First-principles data

Q: What does r2SCAN with HSE06 band edges give for N on O's site in Cs2UO2(P2O7) [Pmmn] (site 2b at 0.25 0.75 0.09)?
A: The zero-phonon line for hole capture in charge state -1 is 2.25 eV, the Franck–Condon shift for hole capture at charge -1 is 0.99 eV, the average phonon energy ⟨ħω⟩ for hole trapping at a defect of charge -1 is 69 meV, the Huang–Rhys factor S (lower bound, hole capture, q = -1) is 14.5, the classical hole capture barrier (q = -1) is 0.40 eV and the PL band maximum ħω_max for radiative capture of a VBM hole in charge state -1 is 1.26 eV.

Task: estimate the r2SCAN with HSE06 band edges result for N vacancy in Ca3VN3 [Cmcm] (site 8g at 0.19 0.62 0.25).
Answer: zero-phonon line for hole capture in charge state 0 1.20 eV, Franck–Condon shift for hole capture at charge 0 0.31 eV, average phonon energy ⟨ħω⟩ for hole trapping at a defect of charge 0 53 meV, Huang–Rhys factor S (lower bound, hole capture, q = 0) 5.8, classical hole capture barrier (q = 0) 0.64 eV and PL band maximum ħω_max for radiative capture of a VBM hole in charge state 0 0.89 eV

Task: estimate the r2SCAN+rVV10 result for C<sub>3</sub>H<sub>4</sub>N<sub>6</sub>O<sub>4</sub> [No. 33].
Answer: electron effective mass along the c axis 3.2 mₑ and electron effective mass along [100] 28 mₑ

Task: estimate the HSE06 result for Mo2TaVC2 [Cm] (on the lattice of Ti2TaVC2).
Answer: calculated bandgap energy 0.00 eV

Task: estimate the r2SCAN result for Au<sub>5</sub>La<sub>5</sub>Pd<sub>2</sub> [No. 12].
Answer: n(Au 5d) per atom summed over filled states 9.6 and centroid of the occupied Au 5d PDOS (E<sub>F</sub> = 0) -4.92 eV

Q: What does r2SCAN give for Sc5As2S [Pnma]?
A: The shear modulus of elasticity is 52.7 GPa, the E-modulus is 134 GPa, the Poisson ratio is 0.27, the crystal density is 4.46 g cm⁻³, the bulk modulus B is 94.4 GPa and the A<sub>U</sub> is 0.35.

Q: What does r2SCAN give for BiNiZr [No. 216]?
A: The B<sub>0</sub> is 115 GPa.

Q: What does r2SCAN give for Co<sub>2</sub>Fe<sub>5</sub> [No. 139]?
A: The n(Fe 3d) per atom summed over filled states is 6.7, the centroid of the occupied Fe 3d PDOS (E<sub>F</sub> = 0) is -2.73 eV, the n(Co 3d) per atom summed over filled states is 7.8 and the centroid of the occupied Co 3d PDOS (E<sub>F</sub> = 0) is -2.72 eV.